Computed values

| formula | symmetry | theory | calculated QP gap E_g (G₀W₀, no e–h interaction) [eV] |
|---|---|---|---|
| Hf15SiO32 | P1, #1 | G0W0 from r²SCAN, before the exciton | 6.35 |
| CdCa9O10 | Cmmm, #65 | G0W0 from r²SCAN, before the exciton | 4.32 |
| Li2KAs | Pmmn, #59 | G0W0 from r²SCAN, before the exciton | 1.91 |